Formula; Case; Method; Remark; E_f(q = -1, EF = E_VBM) [eV]
1T-TiS2; Ti-site Al, at the defect's most favorable μ limit; r2SCAN+rVV10 with HSE06 band edges; further charges may be stable; 0.89